compound	space group	theory	remark	net magnetic moment [μB per formula unit]
V6WCr5	Cmmm	r2SCAN	-	2.94
Na2NiRh3B4	C222	r2SCAN	-	0.00
Ge3LiNa2S5Se	P-1	HSEsol	-	0.00
Al4Co5Fe	R-3m	r2SCAN	-	0.00
MnPS3	C2/m	optB88-vdW	-	0.00
Cu2HfZn	Fm-3m	r2SCAN	-	0.00
VWC2	P63/mmc	r2SCAN	-	0.00
F6NaNpTl	P-31c	r2SCAN	-	0.00
GeK2Te4Zn	C2	r2SCAN	-	0.00
V2OF9	Cm	r2SCAN+U+rVV10	-	0.00
NiPd	R-3m	PBE	-	1.01
AlCo3Ti3	Cmcm	r2SCAN	-	0.00
BiCs2I6Na	I4/m	r2SCAN	-	0.00
LaO3Y	Cm	r2SCAN	-	0.00
Bi2CuNi	P-3m1	r2SCAN	-	0.00
Na2O5Si2	Ccc2	HSE06	-	0.00
MnSn(BO3)2	R-3	r2SCAN+U	-	0.00
YMn6Sn6	P6/mmm	r2SCAN	-	20.81
AlCo2GeMn2Ti2	P-4m2	r2SCAN	doubtful; another spin order may be lower	7.84
Cd4Sb2O9	P-3c1	r2SCAN	-	0.00
Cs3TaTe4	Cmc2_1	PBE	-	0.00
LiCoO2	P-3m1	r2SCAN+U	-	0.00
HMnPd4	Cmmm	r2SCAN	-	4.98
YCu2Si2	I4/mmm	r2SCAN+rVV10	-	0.00